Simulation summary

At the r2SCAN meta-GGA level, orthorhombic La3SbO7 [#63] shows a La-projected mean phonon frequency of 135 cm-1, a Sb-projected mean phonon frequency of 238 cm-1 and an O-projected mean phonon frequency of 383 cm-1.
At the r2SCAN meta-GGA level, orthorhombic KSbClF3 [#61] shows a K-projected mean phonon frequency of 116 cm-1, a Sb-projected mean phonon frequency of 144 cm-1, a Cl-projected mean phonon frequency of 120 cm-1 and a F-projected mean phonon frequency of 278 cm-1.